Simulation summary

Task: estimate the r²SCAN result for Sn$_{2}$ClF$_{3}$ in P2$_{1}$3.
Answer: average vibrational frequency of the tin atoms 109 cm⁻¹, average vibrational frequency of the chlorine atoms 107 cm⁻¹ and average vibrational frequency of the fluorine atoms 259 cm⁻¹